r2SCAN+rVV10 gives ordered GaTeI₀.₅Br₀.₅ (space group Cm) a Br NQCC (absolute value) of 314 MHz and a highest Br NQR frequency of 157 MHz.

r2SCAN+rVV10 gives a hexagonal WN (0001)/cubic CsPbF₃ (100) stack a shortest interatomic distance across the interface of 2.04 angstrom and a potential step due to the interface dipole of 1.92 eV.

r²SCAN gives intermetallic Ag₅Au₆Zn (space group Cmmm) a product of resistivity and electron mean free path along the least favourable axis of 10.6 ×10⁻¹⁶ Ω m².

HSE12 predicts that Cs₂MgGeCl₆ (space group Fm3̄m) (lattice parameters set to Cs₂CdGeCl₆ values) has a calculated minimum direct energy gap of 4.687 eV.

r²SCAN gives intermetallic VCoAl₅ (space group P4/mmm) a per-atom electron population of the occupied V(3d) states of 4.1, a band center ε_3d − E_F of occupied V states of -1.85 eV, a per-atom electron population of the occupied Co(3d) states of 8.1, a band center ε_3d − E_F of occupied Co states of -2.16 eV, a per-atom electron population of the occupied Al(3p) states of 2.2 and a band center ε_3p − E_F of occupied Al states of -4.08 eV.

r2SCAN+rVV10 gives barium indium zirconium telluride (Ba₂InZrTe₅) (space group Cmc2₁) a calculated energy gap including spin-orbit interaction of 0.00 eV.

r²SCAN predicts that intermetallic MgRhAl₃ (space group Pnma) has a lightness in the CIE L*a*b* color space of 84, an a* coordinate in CIELAB color space of 1, a b* (CIELAB color) of 2 and a CIELAB chroma C* of 2.

r²SCAN predicts that RbCO₂N₄ (space group C2/c) has an elastic constant C44 of 9.5 GPa, an elastic constant C55 of 7.8 GPa, an elastic constant C66 of 6.8 GPa, an elastic constant C15 of 10.2 GPa, an elastic constant C25 of 6.4 GPa and an elastic constant C35 of 2.0 GPa.